First-principles data

compound	symmetry	system	method	remark	result
MgRh2IrO6	R3	-	DFT (r2SCAN)	-	elastic constant C11 337 GPa; elastic constant C12 169 GPa; elastic constant C13 177 GPa; elastic constant C33 261 GPa; elastic constant C44 129 GPa; elastic constant C14 -10.4 GPa
Ca4Bi2S	I4/mmm	-	r2SCAN+rVV10	-	computed lowest direct bandgap 1.11 eV; computed band gap including spin-orbit coupling 0.61 eV
TaW3Mo4	Pmm2	-	DFT (PBEsol)	-	average volume per atom 16 Å3/atom
Sc6PtAl2	P-62m	at the lattice parameters of Hf6PtAl2	DFT (PBEsol)	-	lowest zone-centre optic mode frequency (negative when imaginary) 86.44 cm^-1
Li2TaBiO6	R3	+0.5% biaxial strain in the (0001) plane	DFT (PBEsol)	-	lowest zone-centre optic mode frequency (negative when imaginary) 154.7 cm^-1; average electronic part of the relative permittivity 6.120; long-wavelength index of refraction (isotropic average) 2.474; ne − no 0.108
Ca2Cu4ZnGa3	P-4m2	-	DFT (r2SCAN)	-	Ca 3d PDOS at EF (states/eV/Ca atom) 0.51; Cu 3d PDOS at EF (states/eV/Cu atom) 0.12; Zn 3d PDOS at EF (states/eV/Zn atom) 0.010; Ga 4s PDOS at EF (states/eV/Ga atom) 0.054; Ga 4p PDOS at EF (states/eV/Ga atom) 0.68
Ga3AlAsSb3	P3m1	under uniaxial strain of -3% in the [11-20] direction	hybrid DFT (HSE06)	-	average volume per atom 27 Å3/atom
Rb3K5H8	R-3m	-	hybrid DFT (HSE06)	-	computed band gap Eg 4.0 eV
PbMg3Cl8	R-3m	-	r2SCAN+rVV10	-	computed band gap Eg 4.2 eV
MgAl6O10	Cm	-	DFT (r2SCAN)	without LO-TO splitting	maximum zone-center phonon frequency (no LO-TO splitting) 923 cm^-1
Li2Hf(BO3)2	P-3	-	r2SCAN+rVV10	-	Bader volume averaged over Li sites 3.4 Å³; Bader volume averaged over Hf sites 9.8 Å³; Bader volume averaged over B sites 1.6 Å³; Bader volume averaged over O sites 16.0 Å³
Zn3Ta2O8	C2/c	free carriers (electrons)	r2SCAN + spin-orbit coupling	-	600 K Seebeck coefficient when doped to 1e+18 carriers per cubic centimeter -622 uV/K; 600 K Seebeck coefficient when doped to 1e+19 carriers per cubic centimeter -425 uV/K; 600 K Seebeck coefficient when doped to 1e+20 carriers per cubic centimeter -242 uV/K; 600 K Seebeck coefficient when doped to 1e+21 carriers per cubic centimeter -114 uV/K
sodium hexanitroiridate(III) (Na3Ir(NO2)6)	R-3m	holes	HSE06 + spin-orbit coupling	-	highest power factor normalised by the relaxation time at 300 K 16 ×10¹⁰ W/(m K² s); highest power factor normalised by the relaxation time at 600 K 21 ×10¹⁰ W/(m K² s); highest power factor normalised by the relaxation time at 900 K 22 ×10¹⁰ W/(m K² s)
LuScMg4Rh4	P4/mmm	-	DFT (r2SCAN)	-	volumetric mass density 7.07 g/cm3; E_hull (compound itself excluded from the hull) 8 meV atom⁻¹; cohesive energy Ec 4.37 eV atom⁻¹; density of states at the Fermi level 0.35 per eV per atom
Ba5Dy8Zn4O21	I4/m	-	DFT (r2SCAN)	4f levels left out	E_above_hull 0.0 meV atom⁻¹; volumetric mass density 7.97 g/cm3
Cs3Mn3GaAsF9	C222	-	DFT (r2SCAN)	-	E_form -2.6 eV atom⁻¹
AgZn2AlSe4	I-42m	electrons	r2SCAN + spin-orbit coupling	-	600 K Seebeck coefficient when doped to 1e+18 carriers per cubic centimeter -338 uV/K; 600 K Seebeck coefficient when doped to 1e+19 carriers per cubic centimeter -158 uV/K; 600 K Seebeck coefficient when doped to 1e+20 carriers per cubic centimeter -49 uV/K
rubidium lead trichloride (RbPbCl3)	R-3	-	hybrid DFT (HSE06)	-	computed band gap Eg 4.6 eV
Pd2Pt3Ge2	C2/m	-	DFT (r2SCAN)	-	reflectance at 450 nm 46 %; reflectance at 550 nm 50 %; reflectance at 633 nm 53 %; reflectance at 650 nm 54 %
Si1−xGex (x = 0.0625)/Si1−xGex (x = 0.28125) heterojunction on a (001) Si0.71875Ge0.28125 substrate	-	-	HSE06 + spin-orbit coupling	-	CBO (Si0.71875Ge0.28125 − Si0.9375Ge0.0625) 0.182 eV; VBO (Si0.9375Ge0.0625 − Si0.71875Ge0.28125) -0.128 eV; computed energy gap of Si0.9375Ge0.0625 0.957 eV; computed energy gap of Si0.71875Ge0.28125 1.011 eV
ScNb2Si2	P4/mbm	(100) facet, film thickness 10.3 Å	HISS	-	electronic DOS in a window of about ±0.2 eV centered on the Fermi energy 0.527 states/eV per atom
sodium on a SiGe(100) substrate	-	-	r2SCAN with HSE06 band edges	-	Schottky barrier to the conduction band 0.865 eV; Schottky barrier to the valence band 0.170 eV
TiRuRhAl	F-43m	-	DFT (r2SCAN)	-	E_above_hull 0.0 meV atom⁻¹; cohesive energy Ec 6.06 eV atom⁻¹; volumetric mass density 8.37 g/cm3
InGa3N4	R3m	-	hybrid DFT (HSE06)	-	lowest zone-centre optic mode frequency (negative when imaginary) 78.91 cm^-1